{"formula": "tetragonal In3Al2As5", "sg": "I-4m2, #119", "xc": "PET-OMAD-S (machine-learned potential)", "lowest optical phonon at the zone centre (negative if imaginary) [cm⁻¹]": 44.38, "mean linear thermal expansion coefficient at 300 K [10⁻⁶/K]": 5.584, "mean Grüneisen parameter at 300 K": 0.659, "heat capacity at constant pressure at 300 K [J/(mol K)]": 232.8, "entropy at 298.15 K [J/(mol K)]": 358.5}
{"formula": "tetragonal ZrRh2Si2", "sg": "I4/mmm, #139", "xc": "r2SCAN", "energy above hull [meV/atom]": 0.0, "cohesive energy [eV/atom]": 6.23, "states at Fermi level [per eV per atom]": 0.35, "unenhanced Sommerfeld coefficient [mJ/(mol K²)]": 4.15, "density [g/cm³]": 7.71}
{"formula": "cubic YCu3Ti4O12", "sg": "Im-3, #204", "xc": "r2SCAN+U", "energy above hull [meV/atom]": 35, "states at Fermi level [per eV per atom]": 0.29, "unenhanced Sommerfeld coefficient [mJ/(mol K²)]": 13.4, "density [g/cm³]": 5.39}
{"formula": "rhombohedral Ca2Co3Pb", "sg": "R-3m, #166", "xc": "PBEsol+DMFT", "electronic heat capacity coefficient γ [mJ/(mol K²)]": 76.86}
{"formula": "Fe2CrGe", "sg": "F-43m", "xc": "r2SCAN", "energy above hull [meV/atom]": 69, "cohesive energy [eV/atom]": 4.16, "states at Fermi level [per eV per atom]": 0.34, "unenhanced Sommerfeld coefficient [mJ/(mol K²)]": 3.20, "density [g/cm³]": 7.84}
{"formula": "hexagonal Cr3N", "sg": "P6322, #182", "case": "(0001) plane strained biaxially by -1.5%", "xc": "PBEsol+DMFT", "electronic heat capacity coefficient γ [mJ/(mol K²)]": 12.404}
{"formula": "tetragonal Mg4Pd15Sn", "sg": "P4/mmm, #123", "xc": "r2SCAN", "energy above hull [meV/atom]": 12, "cohesive energy [eV/atom]": 4.05, "states at Fermi level [per eV per atom]": 0.82, "unenhanced Sommerfeld coefficient [mJ/(mol K²)]": 38.8, "density [g/cm³]": 9.79, "formation energy with spin-orbit coupling [eV/atom]": -0.462}
{"formula": "cubic HfNH", "sg": "F-43m, #216", "xc": "r2SCAN", "lowest optical phonon at the zone centre (negative if imaginary) [cm⁻¹]": 388.5, "mean linear thermal expansion coefficient at 300 K [10⁻⁶/K]": 5.695, "mean Grüneisen parameter at 300 K": 1.642, "heat capacity at constant pressure at 300 K [J/(mol K)]": 42.18, "entropy at 298.15 K [J/(mol K)]": 45.63}
{"formula": "Hf4ZnC2As", "sg": "P-6m2", "xc": "r2SCAN", "energy above hull [meV/atom]": 99, "cohesive energy [eV/atom]": 6.46, "states at Fermi level [per eV per atom]": 0.52, "unenhanced Sommerfeld coefficient [mJ/(mol K²)]": 9.76, "density [g/cm³]": 11.36, "formation energy with spin-orbit coupling [eV/atom]": -0.837}
{"formula": "tetragonal tantalum trialuminide (TaAl3)", "sg": "P4/mmm, #123", "xc": "r2SCAN", "lowest optical phonon at the zone centre (negative if imaginary) [cm⁻¹]": 91.69, "mean linear thermal expansion coefficient at 300 K [10⁻⁶/K]": 10.88, "thermal expansion coefficient across the c axis at 300 K [10⁻⁶/K]": 11.11, "thermal expansion coefficient along the c axis at 300 K [10⁻⁶/K]": 10.40, "mean Grüneisen parameter at 300 K": 1.673, "heat capacity at constant pressure at 300 K [J/(mol K)]": 93.08, "observed": "TaAl3 (I4/mmm): linear thermal expansion coefficient = 11.7 10⁻⁶/K"}
{"formula": "tetragonal Pt4Ni5", "sg": "I4/mmm, #139", "case": "ε_biax = +1.6% in the (001) plane, all other strains zero", "xc": "PBEsol+DMFT", "electronic heat capacity coefficient γ [mJ/(mol K²)]": 84.006}
{"formula": "rhombohedral Ta2CoAl3", "sg": "R-3m, #166", "case": "at p = 10 GPa", "xc": "PBEsol+DMFT", "electronic heat capacity coefficient γ [mJ/(mol K²)]": 12.252}
{"formula": "BaPbRuGe2", "sg": "I4mm", "xc": "PBEsol+DMFT", "electronic heat capacity coefficient γ [mJ/(mol K²)]": 9.060}
{"formula": "rhombohedral Sc4Pd2InGa", "sg": "R-3m, #166", "xc": "r2SCAN", "energy above hull [meV/atom]": 57, "cohesive energy [eV/atom]": 4.42, "states at Fermi level [per eV per atom]": 0.63, "unenhanced Sommerfeld coefficient [mJ/(mol K²)]": 11.92, "density [g/cm³]": 6.22}
{"formula": "monoclinic Ti2MoC2", "sg": "C2/m, #12", "xc": "r2SCAN", "energy above hull [meV/atom]": 126, "cohesive energy [eV/atom]": 6.70, "states at Fermi level [per eV per atom]": 0.51, "unenhanced Sommerfeld coefficient [mJ/(mol K²)]": 6.05, "density [g/cm³]": 6.06}
{"formula": "monoclinic cadmium thioaluminate (CdAl2S4)", "sg": "Pc, #7", "xc": "r2SCAN, quasi-harmonic to first order, at constant pressure, with the electrons' part, if any", "heat capacity at constant pressure at 300 K by r2SCAN [J/(mol K)]": 151.2}
{"formula": "Ru5NiSi6", "sg": "C2/m", "case": "-2% uniaxial strain along [010]", "xc": "PBEsol+DMFT", "electronic heat capacity coefficient γ [mJ/(mol K²)]": 18.07}
{"formula": "hexagonal V5CAs3", "sg": "P63/mcm, #193", "xc": "r2SCAN", "energy above hull [meV/atom]": 134, "cohesive energy [eV/atom]": 4.91, "states at Fermi level [per eV per atom]": 0.59, "unenhanced Sommerfeld coefficient [mJ/(mol K²)]": 12.51, "density [g/cm³]": 7.10}
{"formula": "tetragonal niobium monoxide (NbO)", "sg": "P4/nmm, #129", "xc": "PBEsol+DMFT", "electronic heat capacity coefficient γ [mJ/(mol K²)]": 4.138, "observed": "NbO (ordered defect NaCl, Pm-3m): Sommerfeld coefficient = 2.48 mJ/(mol K²)"}
{"formula": "orthorhombic monocalcium aluminate (CaAl2O4)", "sg": "Cmcm, #63", "xc": "r2SCAN, harmonic, at constant volume", "harmonic heat capacity at 298 K by r2SCAN [J/(mol K)]": 122.5, "observed": "CaAl2O4 (P21/c): heat capacity = 118 J/(mol K) (powder, 298 K, adiabatic calorimetry)"}
{"formula": "cubic VCo8Al7", "sg": "Pm-3m, #221", "case": "double counting: fixed, bands: r2scan, kelvin: 600", "xc": "r2SCAN+DMFT at 600 K with a fixed double counting", "magnetic ions' share of the states at the poorer edge of the gap by DMFT, taken as 0 if there is no gap or a wide band sets it [%]": 0.00, "electronic heat capacity coefficient by DMFT [mJ/(mol K²)]": 46}
{"formula": "rhombohedral Lu3ScO6", "sg": "R-3, #148", "xc": "r2SCAN, harmonic, at constant volume", "harmonic heat capacity at 298 K by r2SCAN [J/(mol K)]": 198}
{"formula": "tetragonal PbNiBiF", "sg": "P4/nmm, #129", "xc": "PBEsol+DMFT", "electronic heat capacity coefficient γ [mJ/(mol K²)]": 7.356}
{"formula": "TiOsIrIn", "sg": "F-43m", "xc": "PBEsol+DMFT", "electronic heat capacity coefficient γ [mJ/(mol K²)]": 0.552}
{"formula": "monoclinic Rb3VO(CO3)(O2)2", "sg": "Cm, #8", "xc": "r2SCAN", "isochoric heat capacity (50 K) [J/(mol K)]": 81, "isochoric heat capacity (100 K) [J/(mol K)]": 142, "isochoric heat capacity (200 K) [J/(mol K)]": 203, "isochoric heat capacity (298 K) [J/(mol K)]": 238, "isochoric heat capacity (600 K) [J/(mol K)]": 289, "isochoric heat capacity (1000 K) [J/(mol K)]": 309}
{"formula": "SrPtBi2", "sg": "Cmmm", "xc": "r2SCAN+rVV10", "energy above hull [meV/atom]": 41, "cohesive energy [eV/atom]": 3.94, "states at Fermi level [per eV per atom]": 0.17, "unenhanced Sommerfeld coefficient [mJ/(mol K²)]": 1.64, "density [g/cm³]": 9.95, "formation energy with spin-orbit coupling [eV/atom]": -0.590}
{"formula": "tetragonal Cu12Au3Ga", "sg": "P4/mmm, #123", "xc": "r2SCAN", "energy above hull [meV/atom]": 6, "cohesive energy [eV/atom]": 3.79, "states at Fermi level [per eV per atom]": 0.29, "unenhanced Sommerfeld coefficient [mJ/(mol K²)]": 11.0, "density [g/cm³]": 11.52, "formation energy with spin-orbit coupling [eV/atom]": -0.060}
{"formula": "rhombohedral ScP2S6", "sg": "R3, #146", "xc": "r2SCAN+rVV10", "isochoric heat capacity (50 K) [J/(mol K)]": 46.8, "isochoric heat capacity (100 K) [J/(mol K)]": 106.2, "isochoric heat capacity (200 K) [J/(mol K)]": 167.4, "isochoric heat capacity (298 K) [J/(mol K)]": 192.6, "isochoric heat capacity (600 K) [J/(mol K)]": 215.1, "isochoric heat capacity (1000 K) [J/(mol K)]": 221.4}
{"formula": "monoclinic IrRuO4", "sg": "P21/c, #14", "case": "SL with (m, n) = (1, 1)", "xc": "PBEsol+DMFT", "electronic heat capacity coefficient γ [mJ/(mol K²)]": 13.902}
{"formula": "tetragonal YZn8", "sg": "I4/mmm, #139", "xc": "r2SCAN", "energy above hull [meV/atom]": 173, "cohesive energy [eV/atom]": 1.88, "states at Fermi level [per eV per atom]": 0.29, "unenhanced Sommerfeld coefficient [mJ/(mol K²)]": 6.21, "density [g/cm³]": 7.01}
{"formula": "trigonal Hf3TiSn2C2", "sg": "P3m1, #156", "xc": "r2SCAN", "energy above hull [meV/atom]": 14, "cohesive energy [eV/atom]": 6.50, "states at Fermi level [per eV per atom]": 0.40, "unenhanced Sommerfeld coefficient [mJ/(mol K²)]": 7.60, "density [g/cm³]": 10.48, "formation energy with spin-orbit coupling [eV/atom]": -0.812}
{"formula": "2H-niobium diselenide (NbSe2)", "xc": "r2SCAN+rVV10", "energy above hull [meV/atom]": 0.0, "cohesive energy [eV/atom]": 5.07, "states at Fermi level [per eV per atom]": 0.33, "unenhanced Sommerfeld coefficient [mJ/(mol K²)]": 2.37, "density [g/cm³]": 6.22, "observed": "Sommerfeld coefficient = 20.49 mJ/(mol K²), density = 6.3 g/cm³ (hexagonal, 298 K)"}